First-principles data

[DFT-PBEsol] Al8Sb7As (Fmm2): volume of the unit cell = 1821 Å³, number of formula units Z = 4, volume per atom = 28.46 Å³
[PBE+D3(BJ)] hexagonal BiTaSe4 (No. 187): volume of the unit cell = 144.6 Å³, number of atoms in the cell = 6
[DFT-PBEsol] orthorhombic CoNiB (No. 69): volume of the unit cell (Z = 8) = 201.4 Å³
[MS-PBEl] orthorhombic GaAl2PSb2 (No. 44): volume of the unit cell = 318.2 Å³, number of formula units Z = 2